DFT results

Q: What does PBEsol give for RuCoGa2 (P4/mmm)?
A: The compression modulus is 214 GPa.

Task: estimate the HSE06 result for AlB₄In (Pmmm) ((1,1) superlattice).
Answer: compression modulus 160 GPa